DFT results

wurtzite CdTe (space group P63mc) | DFT (LDA) | volume of the unit cell: 132.5 Å³ | number of formula units Z: 2 | volume per atom: 33.13 Å³
monoclinic S3 Sb1 Tl3 (space group Cm, #8) | hybrid DFT (HSE06) | cell volume (14 atoms): 468.6 Å³ | volume per atom: 33.47 Å³
orthorhombic Al11 Hf4 Si1 (space group Pmmm, #47) | r2SCAN+rVV10 | unit cell volume: 265.0 Å³ | number of formula units Z: 1 | volume per atom: 16.56 Å³
trigonal Al6 Co5 (space group P3̄m1, #164) | DFT (r2SCAN) | unit-cell volume: 134.4 Å³ | number of atoms in the cell: 11
antifluorite dilithium selenide (space group Fm3̄m, #225) | vdW-DF-cx | unit cell volume: 218.6 Å³ | number of formula units Z: 4
YAl2 (space group I41/amd) | mBEEF | cell volume V (12 atoms): 242.0 Å³ | volume per atom: 20.16 Å³
MnFePtNi3 (space group P4mm) | MACE-MPA-0 (machine-learned potential) | unit cell volume (Z = 1): 74.68 Å³
tungstenite (tungsten(IV) sulfide) (space group P6₃/mmc, #194) | r2SCAN+rVV10 | cell volume V (Z = 2): 108.7 Å³ | volume per atom: 18.12 Å³
hexagonal magnesium monoxide (space group P6₃/mmc, #194) | DFT (r2SCAN) | volume of the conventional unit cell (Z = 24): 446.4 Å³
orthorhombic dipotassium selenate (space group Fddd, #70) | DFT (r2SCAN) | volume of the conventional unit cell: 1025 Å³ | number of atoms in the cell: 56 | volume per atom: 18.30 Å³
CoAl2 (space group Fm-3m) | PET-OMat-S (machine-learned potential) | unit cell volume: 181.2 Å³ | number of atoms in the cell: 12 | volume per atom: 15.10 Å³
cubic N4 Nb1 V3 (space group Pm3̄m, #221) | DFT-PBE | cell volume V: 74.74 Å³ | number of formula units Z: 1
VO (space group R-3m) | hybrid DFT (HSE06) | conventional cell volume (hexagonal axes): 51.17 Å³ | number of formula units Z: 3
orthorhombic C1 Ge3 Si4 (space group Amm2, #38) | r2SCAN+SOC | unit-cell volume: 295.1 Å³ | number of atoms in the cell: 16
orthorhombic Al1 Fe1 Ga1 (space group Pmmm, #47) | DFT (r2SCAN) | conventional cell volume (3 atoms): 46.35 Å³ | volume per atom: 15.45 Å³
monoclinic Ba2 Ca1 Nb1 O6 (space group C2/m, #12) | DFT (r2SCAN) | volume of the conventional unit cell (Z = 2): 307.3 Å³